| formula | space group | method | result |
|---|---|---|---|
| C11H17NO9Zn | P1 | r²SCAN+rVV10 | electron density of states mass 11 m_e; effective density of conduction states at 300 K 9.2e+20 per cm³; distance to the next conduction band 0.09 eV; hole mass 8.5 m_e; hole density of states mass 5.4 m_e; effective density of valence states at 300 K 3.1e+20 per cm³ |
| BeNaCl3 | P-1 | r²SCAN+rVV10 | electron density of states mass 0.46 m_e; effective density of conduction states at 300 K 7.9e+18 per cm³; distance to the next conduction band 1.69 eV; hole mass 4.1 m_e; hole density of states mass 8.9 m_e; effective density of valence states at 300 K 6.7e+20 per cm³ |
| ZrBa2S4 | P2_1/m | r²SCAN+rVV10 | electron density of states mass 0.76 m_e; effective density of conduction states at 300 K 1.7e+19 per cm³; distance to the next conduction band 0.50 eV; hole mass 1.5 m_e; hole density of states mass 2.1 m_e; effective density of valence states at 300 K 7.9e+19 per cm³ |
| Li4MnHfO6 | C2 | r²SCAN+U | electron density of states mass 3.1 m_e; effective density of conduction states at 300 K 1.4e+20 per cm³; distance to the next conduction band of its spin 0.18 eV; distance to the conduction bottom of the other spin 0.85 eV; hole mass 3.9 m_e; hole density of states mass 4.8 m_e |
| InCa3P3 | Pnma | DFT-r2SCAN | electron density of states mass 0.56 m_e; effective density of conduction states at 300 K 1.1e+19 per cm³; distance to the next conduction band 0.00 eV; hole mass 0.57 m_e; hole density of states mass 0.73 m_e; effective density of valence states at 300 K 1.6e+19 per cm³ |
| C10H16N10S2Zn | C2/c | r²SCAN+rVV10 | electron density of states mass 8.3 m_e; effective density of conduction states at 300 K 6e+20 per cm³; distance to the next conduction band 0.00 eV; hole mass 21 m_e; hole density of states mass 12 m_e; effective density of valence states at 300 K 1e+21 per cm³ |
| Ca4V2O9 | P-3c1 | DFT-r2SCAN | electron density of states mass 24 m_e; effective density of conduction states at 300 K 2.9e+21 per cm³; distance to the next conduction band 0.00 eV; hole mass 28 m_e; hole density of states mass 17 m_e; effective density of valence states at 300 K 1.7e+21 per cm³ |
| MnCO3 | P2/c | r²SCAN+U | electron density of states mass 2.5 m_e; effective density of conduction states at 300 K 1e+20 per cm³; distance to the next conduction band of its spin 0.00 eV; hole mass 12 m_e; hole density of states mass 10 m_e; effective density of valence states at 300 K 8.5e+20 per cm³ |
| Au2CsF7 | C2/c | DFT-r2SCAN | electron density of states mass 11 m_e; effective density of conduction states at 300 K 9.5e+20 per cm³; distance to the next conduction band 0.00 eV; hole mass 6.5 m_e; hole density of states mass 6.1 m_e; effective density of valence states at 300 K 3.8e+20 per cm³ |
| NaNiS2O8 | P-3 | r²SCAN+U | electron density of states mass 6.2 m_e; effective density of conduction states at 300 K 3.9e+20 per cm³; distance to the next conduction band of its spin 3.10 eV; hole mass 5.8 m_e; hole density of states mass 7.1 m_e; effective density of valence states at 300 K 4.7e+20 per cm³ |
| C15H17N3O3 | P-1 | r²SCAN+rVV10 | electron density of states mass 11 m_e; effective density of conduction states at 300 K 8.8e+20 per cm³; distance to the next conduction band 0.32 eV; hole mass 42 m_e; hole density of states mass 15 m_e; effective density of valence states at 300 K 1.4e+21 per cm³ |
| YLaNa2O4 | P2/m | DFT-r2SCAN | electron density of states mass 0.75 m_e; effective density of conduction states at 300 K 1.6e+19 per cm³; distance to the next conduction band 0.18 eV; hole mass 1.6 m_e; hole density of states mass 2.2 m_e; effective density of valence states at 300 K 8.1e+19 per cm³ |